compound, symmetry, case, functional, remark, result
Li3MgPt2, Fmmm, -, r2SCAN+rVV10, with most of the surface rearranged, elongation of the Wulff shape 1.08; flatness of the equilibrium crystal shape 1.019; fractional area of the dominant set of symmetry-equivalent faces on the Wulff polyhedron 19 %; mean surface energy of the equilibrium morphology 1.06 J/m²; E_f of a 5 nm nanoparticle -0.436 eV/atom; particle sphericity from the Wulff construction 0.97
C5H12AlN, P21/c, -, r2SCAN+rVV10, -, calculated band-gap energy 5.38 eV
indium gallium zinc oxide, P2/m, "fluorine–nitrogen defect pair (F_i–N_O), long-range-ordered alloy", HSE06 hybrid DFT, N_O–F_i(+2) can rearrange into a lower defect; N_O–F_i can rearrange into a lower defect, spin magnetic moment in the +2 charge state 0 Bohr magnetons
La2AlSi2, Immm, -, DFT (PBEsol), -, lowest zone-center optical phonon frequency (negative if imaginary) 92.50 cm⁻¹; λ_e-ph 0.772; mean free path of electrons at 300 K 3.471 nm
ScIrGe2, Immm, -, r2SCAN meta-GGA, -, mean Bader charge on scandium atoms 1.63 e; mean Bader charge on iridium atoms -1.46 e; mean Bader charge on germanium atoms -0.09 e
Ca2CdZnSe2S2, Pm, 2/2 SL, PET-MAD-S 1.6+D3(BJ) (machine-learned potential), -, formation energy from the elements -1.43 eV/atom
tetragonal yttrium disilicide, -, uniaxial [100] strain of -1.5%, r2SCAN+D3(BJ)-ATM+SOC, -, density of states N(E) averaged over approximately E_F ± 0.2 eV 0.382 states/eV per atom; strain-induced change in total energy 0.542 meV atom⁻¹; uniaxial stress (tension positive) -0.614 GPa
Ba2SrTi3O9, Cmm2, -, r2SCAN meta-GGA, -, electric field gradient V_zz at Ba 1.14 ×10²¹ V/m²; electric field gradient asymmetry η at the barium nucleus 0.09; Ba NQCC (absolute value) 6.50 MHz; highest nuclear quadrupole resonance frequency of barium 3.25 MHz; electric field gradient V_zz at Sr 1.04 ×10²¹ V/m²; electric field gradient asymmetry η at the strontium nucleus 0.67